compound & space group & system & functional & result \\
\hline
Sc4Sb3Se & Cmmm & - & BEEF-vdW & electronic DOS in a window of about ±0.2 eV centered on the Fermi energy 0.343 states/eV per atom \\
HfRh$_{4}$In$_{2}$Si & No. 123 & - & WC & electronic DOS in a window of about ±0.2 eV centered on the Fermi energy 0.482 states/eV per atom \\
Zr$_{2}$AgCd & No. 123 & - & PBEsol & electronic DOS in a window of about ±0.2 eV centered on the Fermi energy 0.940 states/eV per atom; mean Fermi velocity ⟨v$_{F}$⟩ 4.207 10⁵ m/s; isotropic shear modulus μ (Hill approximation) 36.39 GPa; Hill-averaged Young's modulus 98.02 GPa; c$_{11}$ 122.5 GPa; c$_{12}$ 94.19 GPa \\
Pt$_{2}$In$_{3}$ & No. 164 & under uniaxial strain of -3% in the [11$\bar{2}$0] direction, other dimensions fixed & vdW-DF & electronic DOS in a window of about ±0.2 eV centered on the Fermi energy 0.245 states/eV per atom \\
MgSc2Pd3 & P4/mmm & - & HSE06 & electronic DOS in a window of about ±0.2 eV centered on the Fermi energy 0.469 states/eV per atom \\
1T-TiTe2 & P-3m1 & - & rVV10 & electronic DOS in a window of about ±0.2 eV centered on the Fermi energy 0.520 states/eV per atom; mean Fermi velocity ⟨v$_{F}$⟩ 3.741 10⁵ m/s \\
Ag$_{5}$Sn$_{2}$ & No. 2 & (010) biaxial strain, ε = +0.8% & TM & electronic DOS in a window of about ±0.2 eV centered on the Fermi energy 0.321 states/eV per atom \\
Nb$_{5}$Ga$_{2}$C$_{3}$ & No. 166 & using the V$_{5}$Ga$_{2}$C$_{3}$ cell parameters & r²SCAN & electronic DOS in a window of about ±0.2 eV centered on the Fermi energy 0.201 states/eV per atom \\
HfNbPd & - & (100) surface slab, thickness: approx. 8 Å, indexing: ordered cell & PBEsol & electronic DOS in a window of about ±0.2 eV centered on the Fermi energy 0.843 states/eV per atom \\
RuGeSi & No. 129 & (001) surface plane, thickness t = 5.4 Å & r2SCAN+SOC & electronic DOS in a window of about ±0.2 eV centered on the Fermi energy 0.504 states/eV per atom \\
Zr$_{3}$AlN & No. 63 & uniaxial strain ∥ [001]: -1.5% & r2SCAN+D3(BJ) & electronic DOS in a window of about ±0.2 eV centered on the Fermi energy 0.543 states/eV per atom; strain energy per atom 2.801 meV/atom; uniaxial stress (+ tensile, − compressive) -3.564 GPa \\
ThSe & Pm-3m & (110) surface, 20.4 Å film & PBEsol & electronic DOS in a window of about ±0.2 eV centered on the Fermi energy 0.894 states/eV per atom \\